Calculated properties

rhombohedral PbLu6Bi9Te24 [R3m, No. 160] by RPBE (remark: on (0001)) => PZC (RPBE) 0.93 V, double-layer capacitance (RPBE) 10.6 μF/cm²